DFT results

1. Sr₆Nb₂O₁₁ (space group P1, #1): r2SCAN+rVV10 volume of the conventional unit cell (Z = 2) 578.4 Å³, volume per atom 15.22 Å³
2. SrCaS₂ (space group I4₁/amd, #141): HSE06 unit cell volume 406.7 Å³, number of formula units Z 4
3. Sc₃GaN₄ (space group R3̄m, #166): PET-OMAD-S (machine-learned potential) unit cell volume (hexagonal axes) 256.7 Å³, number of formula units Z 3
4. Y₂Se₃ (space group R3̄m, #166): LDA volume of the unit cell (hexagonal axes) 399.1 Å³, number of formula units Z 3